Simulation summary

r²SCAN+rVV10 predicts that Sc2Ge2TeF13 in P-1 has a bulk modulus of 47 GPa.
r²SCAN+rVV10 with HSE06 band edges predicts that the SiGe (110)/Sb$_2$AsS$_2$ (20$\bar{1}$) interface has a valence offset (film less substrate) of -0.21 eV and a conduction offset (film less substrate) of 0.19 eV.
r²SCAN+rVV10 predicts that KGeVTe$_3$ in P2$_1$/m has a sizes of spin moments (with spin-orbit coupling, V) of 2.10 μB and a net spin moment (with spin-orbit coupling) of 2.03 μB per formula unit.
SevenNet-l3i5 (machine-learned potential) predicts that a zinc dopant on a zirconium site in ZrO$_2$ in P4$_2$/nmc (1/8 substitution) (remark: doubtful) has a substitution energy of 9.7 eV.
r²SCAN with spin–orbit coupling gives CdGa$_4$Sb$_4$Se in R3m (remark: The undoped crystal's own electrons and holes change the coefficient by 10 μV/K or more up to 10¹⁸ per cm³ at 600 K and up to 10¹⁹ at 900 K, and the second set's often at heavier doping and lower temperature too. Those values, of which some even have their sign reversed, hang on the gap, and on giving electrons and holes the same relaxation time. r2SCAN usually makes a gap too narrow. HSE06 gives these bands a gap of 0.60 eV) a undoped Seebeck coefficient (a, 300 K) of -185 μV/K, a undoped Seebeck coefficient (a, 600 K) of -134 μV/K, a undoped Seebeck coefficient (a, 900 K) of -149 μV/K, a undoped Seebeck coefficient (c, 300 K) of -511 μV/K, a undoped Seebeck coefficient (c, 600 K) of -294 μV/K and a undoped Seebeck coefficient (c, 900 K) of -280 μV/K.
r2SCAN gives CdZnS2 in Pmc21 a mean linear thermal expansion (200 K) of 5.2 ppm/K, a mean linear thermal expansion (300 K) of 6.3 ppm/K, a mean linear thermal expansion (400 K) of 6.8 ppm/K, a mean linear thermal expansion (500 K) of 7.0 ppm/K, a mean linear thermal expansion (700 K) of 7.2 ppm/K and a mean linear thermal expansion (1000 K) of 7.3 ppm/K.
r²SCAN+rVV10 shifted to the HSE06 gap gives RbEuSb in P4/nmm a refractive index at long wavelengths of 2.46, an electronic permittivity of 6.03, a refractive index at 589 nm of 2.10, a birefringence at long wavelengths of 0.152, a birefringence at 589 nm of 0.392 and an onset of direct absorption at 1 per μm of 1.62 eV.
r2SCAN predicts that ScGe in Immm has a permittivity at 633 nm (ε1) of 3.4 and a permittivity at 633 nm (ε2) of 21.
r2SCAN predicts that Ta$_6$Mo$_5$Au in Immm has a resistivity times mean free path along worst axis of 19.9 ×10⁻¹⁶ Ω m².
r2SCAN gives V$_4$Zn$_2$CN in P$\bar{3}$m1 a bulk modulus of 171 GPa.
r2SCAN predicts that Sc$_6$Mg$_5$Ag in Cmmm has a colour CIELAB (L*) of 80, a colour CIELAB (a*) of -2, a colour CIELAB (b*) of 3 and a colour CIELAB (C*) of 3.
HSE06 gives YBi3O6 in R-3 an electronic permittivity of 4.80, a refractive index of 2.19, a birefringence of 0.088, a reflectance below the gap of 0.139 and an electronic polarisability of 23.1 Å³ per formula unit.
r²SCAN+rVV10 predicts that the AlInP$_2$ (100) [zincblende (110)]/Ge (110) interface has a work of separation of 2.25 J/m², a shortest distance across of 2.36 Å and an interface dipole of -0.16 eV.
r2SCAN gives Sc$_3$RhPd$_2$ in P4/mmm a bulk modulus of 130 GPa.
r2SCAN gives AgCu2AsS4 in Pmn21 a bulk modulus of 73 GPa.
r2SCAN gives FePdAs in P2$_1$/m an elastic constant (C44) of 35.6 GPa, an elastic constant (C55) of 32.5 GPa, an elastic constant (C66) of 38.4 GPa, an elastic constant (C15) of 8.4 GPa, an elastic constant (C25) of -12.0 GPa and an elastic constant (C35) of -16.7 GPa.